Calculated properties

According to r²SCAN, ordered Ta0.5Nb0.5Ir (space group P4/mmm) has an average Bader charge of Ta of 1.32 e, an average Bader charge of Nb of 1.22 e and an average Bader charge of Ir of -1.27 e.
According to r2SCAN+U, Ba3VO5 (space group I4/mcm) has an average Bader charge of Ba of 1.55 e, an average Bader charge of V of 2.02 e and an average Bader charge of O of -1.33 e.
At the r²SCAN level, Eu3Mg5Ge5 (space group Pnma) shows an average Bader charge of Eu of 1.24 e, an average Bader charge of Mg of 1.50 e and an average Bader charge of Ge of -2.24 e.
According to r2SCAN+U, Ba8CoTi3Si8O32 (space group P4) has an average Bader charge of Ba of 1.67 e, an average Bader charge of Co of 1.84 e, an average Bader charge of Ti of 2.33 e, an average Bader charge of Si of 3.31 e and an average Bader charge of O of -1.52 e.
At the r²SCAN level, Ta3GeC (space group Cmcm) shows an average Bader charge of Ta of 1.14 e, an average Bader charge of Ge of -1.40 e and an average Bader charge of C of -2.03 e.
According to r²SCAN, Cu2Au3 (space group C2/m) has an average Bader charge of Cu of 0.38 e and an average Bader charge of Au of -0.25 e.
At the r²SCAN level, LaCuZn2 (space group F-43m) shows an average Bader charge of La of 1.25 e, an average Bader charge of Cu of -0.59 e and an average Bader charge of Zn of -0.33 e.
At the r²SCAN level, Pd6Ga2Al (space group P4_2/mnm) shows an average Bader charge of Pd of -0.56 e, an average Bader charge of Ga of 0.65 e and an average Bader charge of Al of 2.06 e.
According to r2SCAN+rVV10, CsBa2PaS5 (space group Immm) has an average Bader charge of Cs of 0.83 e, an average Bader charge of Ba of 1.50 e, an average Bader charge of Pa of 2.33 e and an average Bader charge of S of -1.23 e.
According to r²SCAN, AgTa(AsO4)2 (space group P-3m1) has an average Bader charge of Ag of 0.76 e, an average Bader charge of Ta of 3.15 e, an average Bader charge of As of 2.91 e and an average Bader charge of O of -1.22 e.
According to r²SCAN, Mg8In2Ga (space group Immm) has an average Bader charge of Mg of 1.32 e, an average Bader charge of In of -3.55 e and an average Bader charge of Ga of -3.42 e.
At the r2SCAN+rVV10 level, C12H17N3O3 (space group P-1) shows an average Bader charge of C of 0.26 e, an average Bader charge of H of 0.09 e, an average Bader charge of O of -0.78 e and an average Bader charge of N of -0.78 e.
At the r²SCAN level, Ag2InS3 (space group Fdd2) shows an average Bader charge of Ag of 0.48 e, an average Bader charge of In of 1.33 e and an average Bader charge of S of -0.77 e.
According to r²SCAN, Pt9In2Ga (space group P4/mmm) has an average Bader charge of Pt of -0.37 e, an average Bader charge of In of 1.15 e and an average Bader charge of Ga of 1.00 e.
At the r²SCAN level, Y2AgAl3 (space group Fmmm) shows an average Bader charge of Y of 1.56 e, an average Bader charge of Ag of -1.76 e and an average Bader charge of Al of -0.46 e.
At the r²SCAN level, TiNbMnRu (space group P4mm) shows an average Bader charge of Ti of 1.34 e, an average Bader charge of Nb of 0.91 e, an average Bader charge of Mn of -0.87 e and an average Bader charge of Ru of -1.39 e.
According to r²SCAN, Sr2Ge2S5 (space group P2_1/c) has an average Bader charge of Sr of 1.58 e, an average Bader charge of Ge of 1.08 e and an average Bader charge of S of -1.06 e.
According to r²SCAN, Cs2KFe(CN)6 (space group P2_1/c) has an average Bader charge of Cs of 0.91 e, an average Bader charge of K of 0.89 e, an average Bader charge of Fe of 1.22 e, an average Bader charge of C of 0.81 e and an average Bader charge of N of -1.47 e.
According to r2SCAN+U+rVV10, NiS2O6 (space group R3) has an average Bader charge of Ni of 1.43 e, an average Bader charge of S of 3.29 e and an average Bader charge of O of -1.33 e.
At the r²SCAN level, BaAg(SeO3)2 (space group C2/c) shows an average Bader charge of Ag of 0.99 e, an average Bader charge of Ba of 1.71 e, an average Bader charge of Se of 2.02 e and an average Bader charge of O of -1.12 e.